Calculated properties

Lu3ScSb4 in Pm-3m, -1.5% uniaxial strain along [111] / r2SCAN (remark: doubtful) / optical constant k at λ = 589 nm: 1.773
VGe2 in I4/mmm / PBEsol (remark: doubtful: two programs disagree under PBEsol) / optical constant k at λ = 589 nm: 3.085